Crystal	Symmetry	Method	Result
Ba₃GaS₄Cl	Pnma, #62	r²SCAN+rVV10	electron occupation of the 5p subshell per barium atom 6.0; occupied Ba 5p band centre relative to the VBM -11.94 eV; electron occupation of the 4s subshell per gallium atom 0.9; occupied Ga 4s band centre relative to the VBM -7.62 eV; electron occupation of the 4p subshell per gallium atom 1.9; electron occupation of the 3p subshell per sulfur atom 5.2
Ta₅GaSn₂	I4/mcm, #140	DFT-r2SCAN	electron occupation of the 5s subshell per tin atom 1.2; normalized first moment of the occupied Sn 5s projected density of states about EF -8.76 eV; electron occupation of the 5p subshell per tin atom 2.9; normalized first moment of the occupied Sn 5p projected density of states about EF -3.79 eV